monoclinic InTa3O9 [P21/m] | r2SCAN | energy above the ground-state hull 55 meV per atom | cohesive energy (E_coh) 6.81 eV per atom | mass density 8.49 g cm⁻³ | formation enthalpy with spin-orbit coupling -2.820 eV per atom
RbSrMnI5 [C2/c] | r2SCAN+U+rVV10 | energy above the ground-state hull 60 meV per atom | mass density 3.88 g cm⁻³ | formation enthalpy with spin-orbit coupling -1.412 eV per atom
tetragonal Ag2MgSnSe4 [I-42m] | r2SCAN+rVV10 | energy above the ground-state hull 32 meV per atom | cohesive energy (E_coh) 3.35 eV per atom | mass density 5.19 g cm⁻³ | formation enthalpy with spin-orbit coupling -0.548 eV per atom
CuZn2(AsO4)2 [P-1] | r2SCAN | energy above the ground-state hull 0.0 meV per atom | cohesive energy (E_coh) 4.11 eV per atom | mass density 5.03 g cm⁻³ [experimental value: density 5.23 g/cm³ (stranskiite)]
BaLaBiNiO6 [P1] | r2SCAN+U | energy above the ground-state hull 33 meV per atom | mass density 7.67 g cm⁻³ | formation enthalpy with spin-orbit coupling -2.202 eV per atom
Ca3Ce2ThP6 [C2/m] | r2SCAN+rVV10 | energy above the ground-state hull 1 meV per atom | cohesive energy (E_coh) 5.13 eV per atom | mass density 4.57 g cm⁻³ | formation enthalpy with spin-orbit coupling -1.554 eV per atom
monoclinic CsH2PO4 [P21/m] | r2SCAN | energy above the ground-state hull 5 meV per atom | cohesive energy (E_coh) 4.47 eV per atom | mass density 3.29 g cm⁻³ [experimental value: density 3.2 g/cm³ (monoclinic)]
monoclinic KAs2F7 [P21/c] | r2SCAN+rVV10 | energy above the ground-state hull 0.0 meV per atom | cohesive energy (E_coh) 3.82 eV per atom | mass density 3.48 g cm⁻³
rhombohedral KCd4AsP2 [R-3m] | r2SCAN+rVV10 | energy above the ground-state hull 0.0 meV per atom | cohesive energy (E_coh) 2.36 eV per atom | mass density 5.26 g cm⁻³
monoclinic C18H8Cl2CuI2N2O2 [P21/c] | r2SCAN+rVV10 | energy above the ground-state hull 321 meV per atom | cohesive energy (E_coh) 5.27 eV per atom | mass density 2.48 g cm⁻³ | formation enthalpy with spin-orbit coupling -0.053 eV per atom
Na4CeTb3S8 [R-3m] | r2SCAN | energy above the ground-state hull 4 meV per atom | mass density 4.29 g cm⁻³ | net magnetic moment excluding Tb 4f moments 1 μB per formula unit
orthorhombic KBi(C2O4)2·5H2O [Fdd2] | r2SCAN+rVV10 | energy above the ground-state hull 33 meV per atom | cohesive energy (E_coh) 4.50 eV per atom | mass density 2.87 g cm⁻³ | formation enthalpy with spin-orbit coupling -1.217 eV per atom